Simulation summary

Compound & Symmetry & Method & Remark & Energy of mixing from CdCN2 and ZnCN2 in the R-3m structure [meV/atom] \\
\hline
ZnCd3C4N8 & R-3m, no. 166 & HSE & doubtful: it includes the strain energy of another functional's geometry & 12.35 \\